Crystal  Space group  System  Theory  Remark  Result
SnP₂S₆  R3  -  r²SCAN+rVV10  -  bulk modulus 25 GPa
BaMg3Pd2  Cmcm  -  r²SCAN  -  electrons per atom (filled shells, Ba 5p) 6.0; band centre from the Fermi level (filled shells, Ba 5p) -14.27 eV; electrons per atom (filled shells, Pd 4d) 9.7; band centre from the Fermi level (filled shells, Pd 4d) -3.07 eV
(102)-oriented stannite-type copper zinc germanium sulfide surface  -  -  r²SCAN  -  surface energy 0.57 J/m2
RbCa₂Cl₅  Immm  at p = 3 GPa  r²SCAN+D3(BJ)  without LO-TO splitting  highest zone-center phonon frequency 302 cm-1
SnPt2Se6  -  Pb substituting for Sn in a sheet, 1 in 4  r²SCAN-L  -  ionization energy 5.91 eV
CaAg₂SiS₄  I222  -  r²SCAN  signs depend on the cell's orientation  Pockels coefficient (r63) 2.36 pm/V; Pockels coefficient (r41) 1.66 pm/V; Pockels coefficient (r52) 1.03 pm/V
NaPdZn  I4/mmm  -  r²SCAN  -  net magnetic moment 0.00 μB/atom
BiCuSeO  P4/nmm  at 6 GPa  HSE06  -  calculated smallest direct gap 1.742 eV
C₇H₇NO₆Zn  C2/c  -  r²SCAN+rVV10  -  bulk modulus 35 GPa
BaAlSn3  I4mm  -  r²SCAN  -  net magnetic moment 0.00 μB/atom
LiB₁₃C₂  Imma  H interstitial (Hᵢ)  DD-RSH-CAM  -  transition level above valence band (+1/-1) 1.39 eV; transition level below conduction band (+1/-1) 2.24 eV
epidote (Ca₂FeAl₂Si₃O₁₂(OH))  -  -  r²SCAN+U  -  net magnetic moment 0.00 μB/atom